Simulation summary

At the r²SCAN level, SrAgGaF6 [P-31c] shows a closest Ga–F contact distance of 1.90 Å, a closest Sr–F contact distance of 2.46 Å and a closest Ag–F contact distance of 2.47 Å. According to r2SCAN+rVV10, a sheet of MoNCl3 [P-1] (2 layers) has a cleavage energy of 0.18 J/m^2. At the HSE06 level, an ultrathin sheet of Mo2S3Te (remark: doubtful) shows an electron affinity (EA) of 4.46 eV. At the r2SCAN+rVV10 level, La4PSeS2 [P2/m] shows a Vzz(P) of -0.32 ×10²¹ V/m², a quadrupole asymmetry parameter for phosphorus of 0.56, a Vzz(Se) of -1.25 ×10²¹ V/m² and a quadrupole asymmetry parameter for selenium of 0.69. At the PBEsol level, Ce2FeNiN [P4/mmm] shows a density of states within about 0.2 eV of the Fermi energy of 1.949 states/eV per atom, a Voigt–Reuss–Hill shear modulus of 30.17 GPa, a Young's modulus (Voigt–Reuss–Hill average) of 83.98 GPa, a c11 of 197.4 GPa, a c12 of 73.73 GPa and a c13 of 75.58 GPa. At the r²SCAN level, SrPdIn4 [Cmcm] shows an interband part of Im ε(ω) at a photon energy of 0.5 eV of 87, an interband part of Im ε(ω) at a photon energy of 0.75 eV of 54, an interband part of Im ε(ω) at a photon energy of 1 eV of 39, an interband part of Im ε(ω) at a photon energy of 1.25 eV of 39, an interband part of Im ε(ω) at a photon energy of 1.5 eV of 31 and an interband part of Im ε(ω) at a photon energy of 2 eV of 18. According to r2SCAN+rVV10, K2InAs2 [C2/m] has a percentage of solar radiation absorbed by an opaque slab of 71 %, a VLT (10 nm film) of 48 %, a hyperbolic bandwidth of 0.12 eV and an average imaginary part of the interband relative permittivity (800–2500 nm) of 1.6. According to PBEsol+DMFT, FeCo7 [Fm-3m] (-1% biaxial strain in the (001) plane) has a long-time d-shell moment in the paramagnet (maximum over sites) of 1.653 μ_B, an instantaneous d-shell moment (maximum over sites) of 2.295 μ_B and a quasi-particle mass in units of the bare band mass of 2.250. According to perturbation theory (r2SCAN), Zn3As2Se6 [I-43m] (temperature: 900, bands: hse06, carriers: electrons, doping: 19) has an electronic dielectric constant supplied to AMSET of 6.3. At the r2SCAN+rVV10 shifted to the HSE06 gap level, PoCl [C2/m] shows a n at 589 nm along the indicatrix axis 19° from the crystallographic c axis of 3.72, an index of refraction at 589 nm along a principal axis tilted 16° from a of 4.26 and a refractive index for 589 nm light polarised parallel to the b-axis of 4.76. At the r²SCAN level, In5AlAsP5 [R3] shows a calculated bandgap energy of 1.28 eV. At the PBEsol level, Ta5Mn4Fe [P4/mmm] shows a lowest Γ-point phonon frequency excluding acoustic modes (imaginary reported as negative) of 52.50 cm-1. According to r2SCAN+rVV10 with HSE06 band edges, the TaN(11-20) (P-6m2)/ferroelectric orthorhombic HfO2(210) contact (remark: this method failed a lab check: a barrier's change between two metals on one substrate) has an electron injection barrier of 1.50 eV and a hole injection barrier of 4.54 eV. According to r2SCAN+rVV10 with HSE06 band edges, monoclinic Ag2ZnSiO4(010)/orthorhombic BaI2(101) has a valence band step from BaI2 to Ag2ZnSiO4 of -0.742 eV and a conduction band step from BaI2 to Ag2ZnSiO4 of -2.46 eV. According to r²SCAN, Zr3Rh7Si4 [C2/m] has an enthalpy of formation of -1.06 eV atom⁻¹. At the HSE06 level, stannite Cu2ZnGeTe4 shows a calculated occupied-unoccupied gap of 0.404 eV.